Calculated properties

With DFT (r2SCAN), we obtain for V<sub>6</sub>MnFe<sub>5</sub> intermetallic in No. 71 a main component V<sub>zz</sub> of the EFG tensor at Mn of -0.15 ×10²¹ V/m², an asymmetry parameter of the electric field gradient at Mn of 0.20, a magnitude of the Mn quadrupole coupling constant of 1.16 MHz and a highest pure quadrupole resonance frequency of manganese of 0.346 MHz.

Calculations on Rb<sub>2</sub>Li<sub>2</sub>CeTe<sub>4</sub> (rubidium lithium cerium telluride) in No. 12 with r2SCAN+rVV10 yield a main component V<sub>zz</sub> of the EFG tensor at Rb of -1.31 ×10²¹ V/m², an asymmetry parameter of the electric field gradient at Rb of 0.03, a magnitude of the Rb quadrupole coupling constant of 4.23 MHz, a highest pure quadrupole resonance frequency of rubidium of 2.12 MHz, a main component V<sub>zz</sub> of the EFG tensor at Li of -0.031 ×10²¹ V/m² and an asymmetry parameter of the electric field gradient at Li of 0.34.

Calculations on Rb6TeI2Br2 in C2/m with r2SCAN+rVV10 yield a main component V<sub>zz</sub> of the EFG tensor at Te of 5.76 ×10²¹ V/m², an asymmetry parameter of the electric field gradient at Te of 0.41, a main component V<sub>zz</sub> of the EFG tensor at I of -1.66 ×10²¹ V/m², an asymmetry parameter of the electric field gradient at I of 0.04, a magnitude of the I quadrupole coupling constant of 27.6 MHz and a highest pure quadrupole resonance frequency of iodine of 8.29 MHz.

With DFT (r2SCAN), we obtain for BaY(BO3)2 in C2/c a main component V<sub>zz</sub> of the EFG tensor at B of 2.64 ×10²¹ V/m², an asymmetry parameter of the electric field gradient at B of 0.11, a magnitude of the B quadrupole coupling constant of 2.59 MHz and a highest pure quadrupole resonance frequency of boron of 1.30 MHz.

Calculations on Sc<sub>8</sub>GaS<sub>4</sub> (scandium gallium sulfide) in No. 87 with DFT (r2SCAN) yield a main component V<sub>zz</sub> of the EFG tensor at Ga of 1.44 ×10²¹ V/m², an asymmetry parameter of the electric field gradient at Ga of 0.00, a magnitude of the Ga quadrupole coupling constant of 5.93 MHz, a highest pure quadrupole resonance frequency of gallium of 2.97 MHz, a main component V<sub>zz</sub> of the EFG tensor at S of 1.36 ×10²¹ V/m² and an asymmetry parameter of the electric field gradient at S of 0.54.

Calculations on NaHg<sub>2</sub>AcF<sub>8</sub> (sodium mercury actinium fluoride) in No. 10 with DFT (r2SCAN) yield a main component V<sub>zz</sub> of the EFG tensor at Na of 1.13 ×10²¹ V/m², an asymmetry parameter of the electric field gradient at Na of 0.86, a magnitude of the Na quadrupole coupling constant of 2.85 MHz, a highest pure quadrupole resonance frequency of sodium of 1.59 MHz, a main component V<sub>zz</sub> of the EFG tensor at Ac of 10.7 ×10²¹ V/m² and an asymmetry parameter of the electric field gradient at Ac of 0.75.

Calculations on Ti3Rh4Zn in P4/mmm with DFT (r2SCAN) yield a main component V<sub>zz</sub> of the EFG tensor at Rh of 3.66 ×10²¹ V/m², an asymmetry parameter of the electric field gradient at Rh of 0.11, a main component V<sub>zz</sub> of the EFG tensor at Zn of 0.46 ×10²¹ V/m², an asymmetry parameter of the electric field gradient at Zn of 0.00, a magnitude of the Zn quadrupole coupling constant of 1.36 MHz and a highest pure quadrupole resonance frequency of zinc of 0.407 MHz.

With DFT (r2SCAN), we obtain for Y<sub>2</sub>ScC<sub>2</sub> (yttrium scandium carbide) in No. 12 a main component V<sub>zz</sub> of the EFG tensor at Sc of -10.2 ×10²¹ V/m², an asymmetry parameter of the electric field gradient at Sc of 0.88, a magnitude of the Sc quadrupole coupling constant of 54.3 MHz and a highest pure quadrupole resonance frequency of scandium of 10.7 MHz.

With r2SCAN+rVV10, we obtain for C<sub>18</sub>H<sub>14</sub>F<sub>4</sub>N<sub>2</sub>O<sub>2</sub> in No. 2 a main component V<sub>zz</sub> of the EFG tensor at O of 15.7 ×10²¹ V/m², an asymmetry parameter of the electric field gradient at O of 0.53, a magnitude of the O quadrupole coupling constant of 9.74 MHz, a highest pure quadrupole resonance frequency of oxygen of 2.79 MHz, a main component V<sub>zz</sub> of the EFG tensor at N of -7.87 ×10²¹ V/m² and an asymmetry parameter of the electric field gradient at N of 0.19.

With r2SCAN+rVV10, we obtain for C6H5Cl3KNO5Ru in P-1 a main component V<sub>zz</sub> of the EFG tensor at K of 1.44 ×10²¹ V/m², an asymmetry parameter of the electric field gradient at K of 0.52, a magnitude of the K quadrupole coupling constant of 2.10 MHz, a highest pure quadrupole resonance frequency of potassium of 1.10 MHz, a main component V<sub>zz</sub> of the EFG tensor at Ru of 3.30 ×10²¹ V/m² and an asymmetry parameter of the electric field gradient at Ru of 0.36.

With DFT (r2SCAN), we obtain for Ca<sub>3</sub>PdN (calcium palladium nitride) in No. 51 a main component V<sub>zz</sub> of the EFG tensor at N of 0.35 ×10²¹ V/m², an asymmetry parameter of the electric field gradient at N of 0.68, a magnitude of the N quadrupole coupling constant of 0.175 MHz and a highest pure quadrupole resonance frequency of nitrogen of 0.161 MHz.

With DFT (r2SCAN), we obtain for RhPtSb<sub>4</sub> (rhodium platinum antimonide) in No. 14 a main component V<sub>zz</sub> of the EFG tensor at Rh of -2.26 ×10²¹ V/m².

With DFT (r2SCAN), we obtain for KHgPdF<sub>6</sub> (potassium mercury palladium fluoride) in No. 5 a main component V<sub>zz</sub> of the EFG tensor at K of 0.75 ×10²¹ V/m², an asymmetry parameter of the electric field gradient at K of 0.98, a magnitude of the K quadrupole coupling constant of 1.10 MHz and a highest pure quadrupole resonance frequency of potassium of 0.630 MHz.

Calculations on SrIrAl<sub>6</sub> intermetallic in No. 123 with DFT (r2SCAN) yield a main component V<sub>zz</sub> of the EFG tensor at Sr of 4.94 ×10²¹ V/m², an asymmetry parameter of the electric field gradient at Sr of 0.00, a magnitude of the Sr quadrupole coupling constant of 36.4 MHz and a highest pure quadrupole resonance frequency of strontium of 6.07 MHz.

With DFT (r2SCAN), we obtain for Zr<sub>3</sub>Pd<sub>2</sub>Zn<sub>7</sub> intermetallic in No. 166 a main component V<sub>zz</sub> of the EFG tensor at Pd of -0.97 ×10²¹ V/m², an asymmetry parameter of the electric field gradient at Pd of 0.00, a magnitude of the Pd quadrupole coupling constant of 15.5 MHz and a highest pure quadrupole resonance frequency of palladium of 4.65 MHz.

Calculations on SrN<sub>2</sub>H<sub>6</sub>I<sub>2</sub> in No. 12 with r2SCAN+rVV10 yield a main component V<sub>zz</sub> of the EFG tensor at Sr of -9.60 ×10²¹ V/m², an asymmetry parameter of the electric field gradient at Sr of 0.13, a magnitude of the Sr quadrupole coupling constant of 70.8 MHz, a highest pure quadrupole resonance frequency of strontium of 11.8 MHz, a main component V<sub>zz</sub> of the EFG tensor at N of -7.13 ×10²¹ V/m² and an asymmetry parameter of the electric field gradient at N of 0.02.

With r2SCAN+rVV10, we obtain for CaFr<sub>2</sub>At<sub>4</sub> in No. 139 a main component V<sub>zz</sub> of the EFG tensor at Fr of -3.17 ×10²¹ V/m², an asymmetry parameter of the electric field gradient at Fr of 0.00, a main component V<sub>zz</sub> of the EFG tensor at Ca of -0.43 ×10²¹ V/m², an asymmetry parameter of the electric field gradient at Ca of 0.00, a magnitude of the Ca quadrupole coupling constant of 0.421 MHz and a highest pure quadrupole resonance frequency of calcium of 0.090 MHz.

Calculations on tetragonal double perovskite strontium zinc tungstate with DFT (r2SCAN) yield a main component V<sub>zz</sub> of the EFG tensor at Sr of -4.55 ×10²¹ V/m², an asymmetry parameter of the electric field gradient at Sr of 0.00, a magnitude of the Sr quadrupole coupling constant of 33.5 MHz, a highest pure quadrupole resonance frequency of strontium of 5.59 MHz, a main component V<sub>zz</sub> of the EFG tensor at Zn of 0.64 ×10²¹ V/m² and an asymmetry parameter of the electric field gradient at Zn of 0.00.

Calculations on CaY<sub>2</sub>InN (calcium yttrium indium nitride) in No. 123 with DFT (r2SCAN) yield a main component V<sub>zz</sub> of the EFG tensor at In of 2.67 ×10²¹ V/m², an asymmetry parameter of the electric field gradient at In of 0.00, a magnitude of the In quadrupole coupling constant of 49.9 MHz, a highest pure quadrupole resonance frequency of indium of 8.31 MHz, a main component V<sub>zz</sub> of the EFG tensor at N of 0.31 ×10²¹ V/m² and an asymmetry parameter of the electric field gradient at N of 0.00.

Calculations on NaTl<sub>4</sub>Br<sub>5</sub> (sodium thallium bromide) in No. 71 with r2SCAN+rVV10 yield a main component V<sub>zz</sub> of the EFG tensor at Na of 0.63 ×10²¹ V/m², an asymmetry parameter of the electric field gradient at Na of 0.54, a magnitude of the Na quadrupole coupling constant of 1.58 MHz and a highest pure quadrupole resonance frequency of sodium of 0.828 MHz.

Calculations on TlRu<sub>2</sub>P<sub>4</sub>O<sub>14</sub> in No. 2 with DFT (r2SCAN) yield a main component V<sub>zz</sub> of the EFG tensor at Tl of 13.5 ×10²¹ V/m² and an asymmetry parameter of the electric field gradient at Tl of 0.92.

Calculations on Cr<sub>5</sub>Rh<sub>6</sub>Zn intermetallic in No. 71 with DFT (r2SCAN) yield a main component V<sub>zz</sub> of the EFG tensor at Zn of -1.00 ×10²¹ V/m², an asymmetry parameter of the electric field gradient at Zn of 0.80, a magnitude of the Zn quadrupole coupling constant of 2.96 MHz and a highest pure quadrupole resonance frequency of zinc of 0.808 MHz.

Calculations on Y<sub>2</sub>Nb<sub>4</sub>In<sub>3</sub>C<sub>3</sub> (yttrium niobium indium carbide) in No. 15 with DFT (r2SCAN) yield a main component V<sub>zz</sub> of the EFG tensor at Y of 3.69 ×10²¹ V/m² and an asymmetry parameter of the electric field gradient at Y of 0.64.

Calculations on Ti6PdAs2 in P-62m with DFT (r2SCAN) yield a main component V<sub>zz</sub> of the EFG tensor at As of 2.23 ×10²¹ V/m², an asymmetry parameter of the electric field gradient at As of 0.00, a magnitude of the As quadrupole coupling constant of 16.8 MHz and a highest pure quadrupole resonance frequency of arsenic of 8.39 MHz.

With r2SCAN+rVV10, we obtain for Ba<sub>2</sub>In<sub>2</sub>Bi<sub>2</sub>Sb (barium indium bismuth antimonide) in No. 12 a main component V<sub>zz</sub> of the EFG tensor at Ba of 4.45 ×10²¹ V/m², an asymmetry parameter of the electric field gradient at Ba of 0.36, a magnitude of the Ba quadrupole coupling constant of 25.4 MHz, a highest pure quadrupole resonance frequency of barium of 13.0 MHz, a main component V<sub>zz</sub> of the EFG tensor at In of -3.58 ×10²¹ V/m² and an asymmetry parameter of the electric field gradient at In of 0.14.

With DFT (r2SCAN), we obtain for Ni8GeSi2 in Immm a main component V<sub>zz</sub> of the EFG tensor at Ge of -1.68 ×10²¹ V/m², an asymmetry parameter of the electric field gradient at Ge of 0.12, a magnitude of the Ge quadrupole coupling constant of 7.94 MHz, a highest pure quadrupole resonance frequency of germanium of 1.32 MHz, a main component V<sub>zz</sub> of the EFG tensor at Si of -0.87 ×10²¹ V/m² and an asymmetry parameter of the electric field gradient at Si of 0.79.

With DFT (r2SCAN), we obtain for YMnIrSi2 in I-4m2 a main component V<sub>zz</sub> of the EFG tensor at Y of -2.56 ×10²¹ V/m², an asymmetry parameter of the electric field gradient at Y of 0.25, a magnitude of the Mn quadrupole coupling constant of 4.49 MHz and a highest pure quadrupole resonance frequency of manganese of 1.20 MHz.

With DFT (r2SCAN), we obtain for Ni<sub>2</sub>NbSn intermetallic in No. 194 a main component V<sub>zz</sub> of the EFG tensor at Ni of 0.01 ×10²¹ V/m², a main component V<sub>zz</sub> of the EFG tensor at Nb of -6.30 ×10²¹ V/m², an asymmetry parameter of the electric field gradient at Nb of 0.00, a magnitude of the Nb quadrupole coupling constant of 48.7 MHz, a highest pure quadrupole resonance frequency of niobium of 8.12 MHz and a main component V<sub>zz</sub> of the EFG tensor at Sn of 12.9 ×10²¹ V/m².

With DFT (r2SCAN), we obtain for Na<sub>3</sub>Y<sub>2</sub>MnS<sub>6</sub> (sodium yttrium manganese sulfide) in No. 12 a main component V<sub>zz</sub> of the EFG tensor at Y of -2.98 ×10²¹ V/m², an asymmetry parameter of the electric field gradient at Y of 0.72, a main component V<sub>zz</sub> of the EFG tensor at Mn of 3.32 ×10²¹ V/m², an asymmetry parameter of the electric field gradient at Mn of 0.12, a magnitude of the Mn quadrupole coupling constant of 26.5 MHz and a highest pure quadrupole resonance frequency of manganese of 7.92 MHz.

With r2SCAN+rVV10, we obtain for Y<sub>4</sub>MgSe<sub>7</sub> (yttrium magnesium selenide) in No. 8 a main component V<sub>zz</sub> of the EFG tensor at Mg of -0.51 ×10²¹ V/m², an asymmetry parameter of the electric field gradient at Mg of 0.25, a magnitude of the Mg quadrupole coupling constant of 2.47 MHz and a highest pure quadrupole resonance frequency of magnesium of 0.733 MHz.

With r2SCAN+U, we obtain for MnInTeO6 in Pc a main component V<sub>zz</sub> of the EFG tensor at Mn of 7.24 ×10²¹ V/m², an asymmetry parameter of the electric field gradient at Mn of 0.22, a magnitude of the Mn quadrupole coupling constant of 57.8 MHz, a highest pure quadrupole resonance frequency of manganese of 17.2 MHz, a main component V<sub>zz</sub> of the EFG tensor at In of 6.28 ×10²¹ V/m² and an asymmetry parameter of the electric field gradient at In of 0.60.

With r2SCAN+rVV10, we obtain for La<sub>5</sub>GeSe<sub>4</sub> in No. 87 a main component V<sub>zz</sub> of the EFG tensor at Ge of 2.78 ×10²¹ V/m², an asymmetry parameter of the electric field gradient at Ge of 0.00, a magnitude of the Ge quadrupole coupling constant of 13.2 MHz, a highest pure quadrupole resonance frequency of germanium of 2.20 MHz, a main component V<sub>zz</sub> of the EFG tensor at Se of 1.31 ×10²¹ V/m² and an asymmetry parameter of the electric field gradient at Se of 0.52.